Computed values

With PET-OMat-S (machine-learned potential), we obtain for Al₅GaAs₅P (#25) a volume of the unit cell of 277.3 Å³ and a number of atoms in the cell of 12.